Simulation summary

Within r²SCAN, NdPd3S4 [Pm-3n] is found to have an energy above the hull (EAH) of 0.0 meV per atom, a total density of states (TDOS) at E_F of 0.43 per eV per atom, a γ_bare of 8.16 mJ/(mol K²) and a ρ_calc of 6.43 g/cm³.
Within PBEsol+DMFT, WMoRuPt [Pmmm] is found to have a linear specific heat coefficient γ of 6.112 mJ/(mol K²).
Within r²SCAN, La2NiPd3As4 [P-4m2] is found to have an energy above the hull (EAH) of 56 meV per atom, a cohesive energy of the solid of 4.58 eV/atom, a total density of states (TDOS) at E_F of 0.33 per eV per atom, a γ_bare of 7.9 mJ/(mol K²) and a ρ_calc of 8.28 g/cm³.
WFeRu2 [P4/mmm] was studied in r²SCAN, where its energy above the hull (EAH) equals 104 meV per atom, its cohesive energy of the solid equals 6.24 eV/atom, its total density of states (TDOS) at E_F equals 0.68 per eV per atom, its γ_bare equals 6.44 mJ/(mol K²), its ρ_calc equals 13.39 g/cm³ and its formation energy per atom including spin-orbit coupling equals 0.075 eV/atom.
Within r²SCAN, La2PdCu3Sb4 [P-4m2] is found to have an energy above the hull (EAH) of 56 meV per atom, a cohesive energy of the solid of 4.07 eV/atom, a total density of states (TDOS) at E_F of 0.21 per eV per atom, a γ_bare of 4.9 mJ/(mol K²), a ρ_calc of 7.96 g/cm³ and a formation energy per atom including spin-orbit coupling of -0.681 eV/atom.
LaRuGe2Si [I4mm] was studied in r²SCAN, where its energy above the hull (EAH) equals 66 meV per atom, its cohesive energy of the solid equals 5.20 eV/atom, its total density of states (TDOS) at E_F equals 0.37 per eV per atom, its γ_bare equals 4.35 mJ/(mol K²) and its ρ_calc equals 7.10 g/cm³.
Within r²SCAN, Sr7Ru4O19 [C2/m] is found to have a phonon entropy at 50 K of 60 J/(mol K), a phonon entropy at 100 K of 207 J/(mol K), a phonon entropy at 200 K of 486 J/(mol K), a phonon entropy at 298 K of 708 J/(mol K), a phonon entropy at 600 K of 1173 J/(mol K) and a phonon entropy at 1000 K of 1539 J/(mol K).
Within PBEsol+DMFT, ZrPdSi(10-10) surface [P-62m] (5.7 Å slab) is found to have a linear specific heat coefficient γ of 4.263 mJ/(mol K²).
Within PBEsol+DMFT, TaCoNi2Al4 [P4/mmm] is found to have a linear specific heat coefficient γ of 19.360 mJ/(mol K²).
SrFePu2N4 [Cmcm] was studied in r²SCAN, where its energy above the hull (EAH) equals 1 meV per atom, its cohesive energy of the solid equals 5.15 eV/atom, its total density of states (TDOS) at E_F equals 0.36 per eV per atom, its γ_bare equals 6.80 mJ/(mol K²), its ρ_calc equals 9.58 g/cm³ and its formation energy per atom including spin-orbit coupling equals -1.174 eV/atom.
Within r2SCAN+U, Sr4CrMoO8 [C2/m] is found to have a phonon entropy at 50 K of 20 J/(mol K), a phonon entropy at 100 K of 83 J/(mol K), a phonon entropy at 200 K of 213 J/(mol K), a phonon entropy at 298 K of 318 J/(mol K), a phonon entropy at 600 K of 535 J/(mol K) and a phonon entropy at 1000 K of 706 J/(mol K).
LaRu2Ge2 [I4/mmm] was studied in PBEsol+DMFT, where its linear specific heat coefficient γ equals 5.465 mJ/(mol K²).